formula	symmetry	system	functional	remark	midgap formation energy [eV]
garnet-type Ca3In2Si3O12	-	Si-site P, growth conditions giving the lowest defect formation energy	r2SCAN with HSE06 band edges	further charges may be stable	-0.24
SrTeSe2	Pm	Se-site O, 2c position, (x, y, z) = (-0.01, 0.25, 0.65), growth chemical potentials minimizing the defect's E_form	r2SCAN+rVV10 with HSE06 band edges	further charges may be stable	1.17
GaAs	-	Ga-site Fe, growth conditions giving the lowest defect formation energy	r2SCAN with HSE06 band edges	-	0.89
KAuS5	Ibam	S-site O, Wyckoff 16k, (x, y, z) = (0.2, 0.36, 0.15), lowest defect E_f over the allowed chemical potential range	r2SCAN with HSE06 band edges	-	1.61
MgHgCd2Se4	I-42m	Cd-site Li, growth conditions giving the lowest defect formation energy	r2SCAN+rVV10 with HSE06 band edges	-	0.44
scheelite-type BaMoO4	I41/a	Mo vacancy, in the growth that favours it most	r2SCAN with HSE06 band edges	-	4.75
Ag3P11	Cm	S on P's site, site 2a at 0.81 0 0.04, in the growth that favours it most	r2SCAN with HSE06 band edges	-	0.91
Cu2GaAlSe2S2	C2	Se-site F, growth conditions giving the lowest defect formation energy	r2SCAN with HSE06 band edges	further charges may be stable	2.13
BaSbO2Cl	Cmcm	H at an interstitial site, growth conditions giving the lowest defect formation energy	r2SCAN with HSE06 band edges	-	1.67
Au3NbTe4	P-43m	Te vacancy, in the growth that favours it most	r2SCAN+rVV10 with HSE06 band edges	-	2.15
CdZn3Se4	P-4m2	Zn self-interstitial, growth conditions giving the lowest defect formation energy	r2SCAN+rVV10 with HSE06 band edges	further charges may be stable	1.49
Cu2CdSnS4	Pmn2_1	Cd-site Dy, growth conditions giving the lowest defect formation energy	r2SCAN with HSE06 band edges	-	0.92